DFT results

formula	space group	method	result
GeSiP₂	P3m1	rVV10	conventional cell volume 94.81 Å³; number of formula units Z 1
NbMo₂N₃	P6₃/mmc	DFT-PBEsol	conventional cell volume (12 atoms) 120.3 Å³; volume per atom 10.03 Å³
BaSrF4	P21/c	DFT-r2SCAN	conventional cell volume 406.6 Å³; number of atoms in the cell 24
SrCa₂P₂	P3̄m1	DFT-HSE06	conventional cell volume (Z = 1) 143.3 Å³
Ti3Pt2PdZn2Al	Amm2	DFT-HSE06	conventional cell volume 269.6 Å³; number of formula units Z 2
Ti₃Mo₃Ge₂Si	P6̄2m	DFT-HSE06	conventional cell volume (Z = 1) 137.1 Å³; volume per atom 15.23 Å³
ordered TiW₀.₅Mo₀.₅Se₄	Cm	r2SCAN+rVV10	conventional cell volume 512.6 Å³; number of atoms in the cell 24; volume per atom 21.36 Å³
BiRuO₃	R3c	DFT-r2SCAN	conventional cell volume (hexagonal axes) 364.2 Å³; number of formula units Z 6